First-principles data

Br6KNiRh (No. 149) was studied in r²SCAN+U+rVV10, where its distance to the convex hull equals 39 meV per atom and its ρ equals 4.28 g/cm3.
Mg2Ni2Sn (Immm) was studied in DFT (r2SCAN), where its ΔHf equals -0.2 eV per atom.
B6BrNa3O10 (No. 62) was studied in DFT (r2SCAN), where its hole effective mass along [001] equals 17 mₑ.
LiLaZn2H8 (P-3) was studied in r²SCAN shifted to the HSE06 gap, where its ordinary refractive index at 589 nm equals 2.28 and its refractive index along the c axis at 589 nm equals 2.19.
Within hybrid DFT (HSE06), BeLi2O4Pb (No. 82) is found to have a calculated lowest direct bandgap of 3.10 eV, a calculated band gap with SOC of 3.10 eV and a calculated minimum direct band gap with spin-orbit coupling of 3.10 eV.
Within MS-B86bl, Al6CuSi2 (No. 189) is found to have an atomic volume of 16 Å^3/atom.
Within r²SCAN+U, NaO12Pu3Rb2 (No. 166) is found to have an atomic volume of 18 Å^3/atom.
Within DFT (r2SCAN), La2RhCuZn4 (Amm2) is found to have a reflectivity (450 nm) of 55 %, a reflectivity (550 nm) of 57 %, a reflectivity (633 nm) of 54 % and a reflectivity (650 nm) of 54 %.
BaCa2Mg9 (R-3m) was studied in DFT (r2SCAN), where its CIE 1976 lightness equals 87, its CIE a* equals 0.00, its yellowness (b*) equals 2 and its chroma (C*ab) equals 2.
Cu4Ga4Ti3 (No. 71) was studied in DFT (r2SCAN), where its modulus of rigidity (G) equals 77.9 GPa, its Young's modulus of elasticity equals 196 GPa, its Poisson's ratio σ equals 0.26, its ρ equals 7.21 g/cm3, its bulk modulus of elasticity equals 132 GPa and its universal anisotropic index equals 0.06.
Within r²SCAN shifted to the HSE06 gap, Ag2Ba2NiO2Se2 (No. 139) is found to have a calculated absorption edge offset above Eg of 0.02 eV, a lowest photon energy with direct absorption coefficient α_dir ≥ 10 μm⁻¹ of 2.36 eV, a 589 nm absorption coefficient due to k-conserving transitions of 2.5 per μm and a theoretical maximum power conversion efficiency of a 0.5 μm thick solar cell from direct absorption of 28.6 %.
Within Meep, on r²SCAN with the gap of HSE06, ordered In0.75Al1.25O3 (No. 230) is found to have a wire-grid PER at 193 nm of 9.9 dB and an optical transmission through the wire-grid polarizer (WGP) at 193 nm of 56 %.
Within DFT (PBEsol), ordered Sc0.25In0.25Al0.5N (No. 10) is found to have a lowest optical phonon frequency at Γ (imaginary shown as negative) of 152.0 cm^-1, an ε∞ (isotropic average) of 7.624, a mean κ_lat (T = 300 K) of 14.14 W/(m·K), a κl,avg (300 K, no isotope scattering) of 14.15 W/(m·K) and a long-wavelength refractive index n∞ averaged over polarisation directions of 2.761.
Within r²SCAN+rVV10, Br5CY3 (No. 2) is found to have a smallest carbon–carbon separation d_min of 1.42 Å, an Y–C nearest-neighbor distance of 2.18 Å and an Y–Br nearest-neighbor distance of 2.77 Å.
Within HSE06 + spin-orbit coupling, ordered ZnTe0.8S0.2 (No. 44) is found to have a Seebeck tensor component Saa at 900 K without doping of -84 μV K⁻¹, a Seebeck tensor component Sbb at 900 K without doping of -1047 μV K⁻¹ and an undoped c-axis Seebeck coefficient at 900 K of -633 μV K⁻¹.
Al2MgSeTe3 (No. 1) was studied in r²SCAN and r²SCAN+rVV10, where its high-frequency relative permittivity equals 6.04, its ε_ion equals 2.30, its index of refraction equals 2.46, its refractive index anisotropy (Δn) equals 0.051, its reflectivity below the band gap equals 0.178 and its electronic polarizability αe equals 31.9 Å³ per formula unit.